Fe₉O₁₀ [#2] / r2SCAN+U shifted to the HSE06 gap / refractive index extrapolated to infinite wavelength 2.31 / optical dielectric constant 5.32 / RI at 589 nm 2.26 / long-wavelength birefringence 0.187 / Δn at 589 nm 0.629 / direct-transition absorption onset at α = 1 × 10⁴ cm⁻¹ 1.80 eV